DFT results

## HfZr₂ (I4/mmm)
r2SCAN+SOC results
volume of the unit cell: 137.9 Å³
number of atoms in the cell: 6

## In6NPSb4 (Pmm2)
SOGGA results
unit cell volume (Z = 1): 343.1 Å³
volume per atom: 28.59 Å³

## AuC₂Cs (P4/mmm)
r²SCAN results
unit cell volume (4 atoms): 119.0 Å³

## Cu₂La₉S₈ (R3̄m)
r²SCAN results
unit cell volume (hexagonal axes, 57 atoms): 1419 Å³

## Cl₆MnNa₂Sn (R3)
PET-OMat-S (machine-learned potential) results
unit cell volume (hexagonal axes): 785.7 Å³
number of formula units Z: 3

## CaPb₂SrTe₄ (Cmmm)
PET-OMat-S (machine-learned potential) results
unit cell volume: 565.7 Å³
number of formula units Z: 2

## Zn2HgSeTe2 (I-4m2)
PBEsol results
cell volume V: 336.6 Å³
number of formula units Z: 2

## ordered WSnS₁.₅Se₂.₅ (P3m1)
PBE+D3(BJ) results
unit cell volume (12 atoms): 253.4 Å³

## Ag₂HgSe₃SnTe (Cm)
optB86b-vdW results
unit cell volume: 470.9 Å³
number of formula units Z: 2

## Cu₂Pd₆Zn (Fmmm)
r²SCAN results
unit-cell volume (36 atoms): 502.2 Å³

## CsCl-type NpAs (Pm-3m)
PBEsol results
unit cell volume: 40.47 Å³
number of atoms in the cell: 2
volume per atom: 20.24 Å³

## MgLa2Ga3 (P4/mmm)
PET-OMat-S (machine-learned potential) results
cell volume: 144.4 Å³
number of formula units Z: 1